compound, space group, case, method, result
tetragonal Ni8Al, I4/mmm, using the Cr8Al cell parameters, PBEsol+DMFT, largest screened d-shell local moment in the paramagnetic phase 0.390 μ_B; maximum equal-time d-shell moment 1.046 μ_B; quasiparticle mass enhancement 2.361
hexagonal Co11Cu3, P-6m2, "Au(Co) (site 1 of 6), 9.09% Au doping", PBEsol+DMFT, largest screened d-shell local moment in the paramagnetic phase 1.084 μ_B; maximum equal-time d-shell moment 1.692 μ_B
(0001) rhombohedral InCrO3 surface, R-3, 9.4 Å thick, PBEsol+DMFT, largest screened d-shell local moment in the paramagnetic phase 2.929 μ_B; maximum equal-time d-shell moment 3.064 μ_B
MoMnFeZn, F-43m, -, PBEsol+DMFT, largest screened d-shell local moment in the paramagnetic phase 0.966 μ_B; maximum equal-time d-shell moment 2.171 μ_B; quasiparticle mass enhancement 1.793
monoclinic Ca2ZnNi2, C2/m, -, PBEsol+DMFT, largest screened d-shell local moment in the paramagnetic phase 0.050 μ_B; maximum equal-time d-shell moment 0.882 μ_B; quasiparticle mass enhancement 1.164
orthorhombic Ti2N, Cmcm, -, PBEsol+DMFT, largest screened d-shell local moment in the paramagnetic phase 0.093 μ_B; maximum equal-time d-shell moment 1.566 μ_B; quasiparticle mass enhancement 1.187
arsenopyrite-type FeAsTe, -, -, PBEsol+DMFT, largest screened d-shell local moment in the paramagnetic phase 0.075 μ_B; maximum equal-time d-shell moment 1.603 μ_B
orthorhombic ZrRh2Ga, Immm, -, PBEsol+DMFT, largest screened d-shell local moment in the paramagnetic phase 0.027 μ_B; maximum equal-time d-shell moment 1.209 μ_B; quasiparticle mass enhancement 1.057
(100) tetragonal FePd2Cu surface, I4/mmm, 3.9 Å thick, PBEsol+DMFT, largest screened d-shell local moment in the paramagnetic phase 2.961 μ_B; maximum equal-time d-shell moment 3.047 μ_B
hexagonal CsNbCl3, P63/mmc, -, PBEsol+DMFT, largest screened d-shell local moment in the paramagnetic phase 0.514 μ_B; maximum equal-time d-shell moment 1.713 μ_B; quasiparticle mass enhancement 1.514
AlB2-type CrB2, P6/mmm, -, PBEsol+DMFT, largest screened d-shell local moment in the paramagnetic phase 1.053 μ_B; maximum equal-time d-shell moment 2.143 μ_B
cubic Hf2MnIr, Fm-3m, -, PBEsol+DMFT, largest screened d-shell local moment in the paramagnetic phase 0.125 μ_B; maximum equal-time d-shell moment 1.728 μ_B